First-principles data

P$_{2}$HI$_{5}$O$_{2}$ [P1] / optB86b-vdW / theoretical density: 3.63 g/cm3
CdKPO$_{4}$ [P6$_{3}$] / r²SCAN / theoretical density: 3.62 g/cm3 / E$_{compound}$ − E$_{competing}$ phases: 28 meV per atom / cohesive energy: 4.56 eV atom⁻¹
ScCu2Al [Fm-3m] / r2SCAN+rVV10 / theoretical density: 5.71 g/cm3 / E$_{compound}$ − E$_{competing}$ phases: -19 meV per atom / cohesive energy: 4.49 eV atom⁻¹ / Fermi-level density of states: 0.36 per eV per atom
Zn$_{4}$KAs$_{3}$ [Cmcm] / r²SCAN / theoretical density: 4.82 g/cm3 / E$_{compound}$ − E$_{competing}$ phases: 8 meV per atom / cohesive energy: 2.30 eV atom⁻¹
Cd$_{3}$LuCsTe$_{5}$ [R3m] / r²SCAN / theoretical density: 5.80 g/cm3 / E$_{compound}$ − E$_{competing}$ phases: 22 meV per atom / cohesive energy: 2.91 eV atom⁻¹
AgCuS [Pnma] / GGA-PBEsol / theoretical density: 6.62 g/cm3; vs expt.: AgCuS (stromeyerite, Cmcm): density = 6.194 g/cm³ (X-ray density)
ThBiLu$_{2}$O$_{4}$ [P4/mmm] / r2SCAN+rVV10 / theoretical density: 10.24 g/cm3 / E$_{compound}$ − E$_{competing}$ phases: 36 meV per atom / cohesive energy: 7.06 eV atom⁻¹ / Fermi-level density of states: 0.07 per eV per atom
RhSrSi [P2$_{1}$3] / r²SCAN / theoretical density: 5.36 g/cm3 / cohesive energy: 4.74 eV atom⁻¹ / Fermi-level density of states: 0.80 per eV per atom
ReHg$_{3}$O$_{6}$ [P$\bar{1}$] / r2SCAN+rVV10 / theoretical density: 8.45 g/cm3 / cohesive energy: 3.73 eV atom⁻¹
RbVB2O6 [Cc] / r²SCAN / theoretical density: 3.19 g/cm3 / E$_{compound}$ − E$_{competing}$ phases: 21 meV per atom / cohesive energy: 6.00 eV atom⁻¹
Rh$_{2}$Sr$_{3}$Si$_{3}$O$_{12}$ [Ia$\bar{3}$d] / r²SCAN / theoretical density: 5.20 g/cm3 / E$_{compound}$ − E$_{competing}$ phases: 61 meV per atom / cohesive energy: 5.83 eV atom⁻¹
WHg$_{2}$O$_{4}$ [C2/c] / r²SCAN / theoretical density: 7.35 g/cm3 / E$_{compound}$ − E$_{competing}$ phases: 92 meV per atom / cohesive energy: 4.30 eV atom⁻¹
MoNbSr$_{2}$O$_{6}$ [P2$_{1}$/c] / r²SCAN / theoretical density: 5.89 g/cm3 / E$_{compound}$ − E$_{competing}$ phases: 1 meV per atom / cohesive energy: 6.19 eV atom⁻¹
CoNiF$_{6}$ [C2/m] / r2SCAN+U / theoretical density: 4.02 g/cm3 / E$_{compound}$ − E$_{competing}$ phases: 32 meV per atom
As$_{2}$Se$_{3}$ [R$\bar{3}$m] / r²SCAN / theoretical density: 5.35 g/cm3 / E$_{compound}$ − E$_{competing}$ phases: 63 meV per atom / cohesive energy: 2.74 eV atom⁻¹; vs expt.: As2Se3 (amorphous, glass): density = 4.69 g/cm³; As2Se3 (phase not stated): cohesive energy = 2.93 eV per atom (heats of formation)
Cs3TlCl4 [Pm-3m] / r²SCAN / theoretical density: 3.81 g/cm3 / E$_{compound}$ − E$_{competing}$ phases: 23 meV per atom / cohesive energy: 3.12 eV atom⁻¹
CoLaAs$_{2}$ [P4/nmm], treated as non-magnetic / r²SCAN / theoretical density: 7.24 g/cm3 / cohesive energy: 4.49 eV atom⁻¹ / Fermi-level density of states: 0.736 per eV per atom
PtZrH [P4/nmm] / r²SCAN / theoretical density: 11.93 g/cm3 / E$_{compound}$ − E$_{competing}$ phases: -19 meV per atom / cohesive energy: 5.48 eV atom⁻¹ / Fermi-level density of states: 0.30 per eV per atom
InCdAcO$_{4}$ [Pnma] / r²SCAN / theoretical density: 8.20 g/cm3 / E$_{compound}$ − E$_{competing}$ phases: 90 meV per atom / cohesive energy: 4.88 eV atom⁻¹
ordered Sn$_{0.5}$Ge$_{0.5}$I$_{2}$ [P2/c] / rev-vdW-DF2 / theoretical density: 4.98 g/cm3 / E$_{compound}$ − E$_{competing}$ phases: 38 meV per atom
AsF$_{3}$ [Pnma] / PBE+D3 / theoretical density: 3.18 g/cm3
W$_{2}$Hg$_{2}$O$_{7}$ [P$\bar{1}$] / r²SCAN / theoretical density: 8.06 g/cm3 / E$_{compound}$ − E$_{competing}$ phases: 33 meV per atom / cohesive energy: 5.10 eV atom⁻¹
PdGdAs [P6$_{3}$mc] / r²SCAN / theoretical density: 9.20 g/cm3 / E$_{compound}$ − E$_{competing}$ phases: -8 meV per atom / cohesive energy: 4.93 eV atom⁻¹ / Fermi-level density of states: 0.17 per eV per atom
Y2Zn17 [R-3m] / r²SCAN / theoretical density: 7.29 g/cm3 / E$_{compound}$ − E$_{competing}$ phases: -22 meV per atom / cohesive energy: 2.03 eV atom⁻¹ / Fermi-level density of states: 0.21 per eV per atom